Computed values

crystal & space group & theory & remark & result \\
\hline
AlO(OH) & Cmc21 & r²SCAN+rVV10 & - & total spin moment 0.00 μB/formula unit \\
triclinic Cl$_{6}$LiRu & P$\bar{1}$ & LDA & - & magnetic moment per formula unit 0.00 μB \\
monoclinic Ag$_{2}$SSnTe$_{3}$Zn & Cm & r²SCAN+rVV10 & - & magnetic moment 0.00 μB per formula unit \\
tetragonal Hf$_{5}$N$_{4}$ & I4/m & r²SCAN & - & total magnetic moment per formula unit 0.00 μ_B \\
rhombohedral As$_{2}$NiRb$_{4}$ & R$\bar{3}$m & r²SCAN+rVV10 & - & total spin moment 0.00 μB per formula unit \\
tetragonal Pt$_{2}$Ru & I4/mmm & r²SCAN & - & total magnetic moment per formula unit 0.00 μB \\
CsSn9Se18 & P-3m1 & r²SCAN+rVV10 & - & total moment μ$_{tot}$ 0.00 μB per formula unit \\
tetragonal MnOSbSm & P4/nmm & r²SCAN & 4f moments left out & magnetic moment per formula unit 0.00 μB \\
monoclinic AlS$_{3}$Ti & C2/m & r²SCAN+U+rVV10 & - & total moment μ$_{tot}$ 0.00 μB per formula unit \\
FeZnTe2 & R3m & r²SCAN & not the ground state & total moment μ$_{tot}$ 3.74 μB per formula unit \\
tetragonal Mn$_{6}$Nb$_{3}$TaTi$_{2}$ & I4mm & GAM & doubtful; another spin order may be lower & net moment 1.48 μB/formula unit \\
tetragonal CoFeN$_{2}$ & P$\bar{4}$m2 & r²SCAN & - & magnetic moment 1.02 μB/formula unit \\